Simulation summary

Formula, Symmetry, Case, Functional, Change in volume [%]
Ti₃MoAl₂, P4/mmm, under 2 GPa, r2SCAN meta-GGA, -1.454
RuCo₃Ag, R3m, under 4 GPa, r2SCAN meta-GGA, -2.116
wurtzite boron arsenide, P6₃mc, under 12 GPa, r2SCAN meta-GGA, -7.011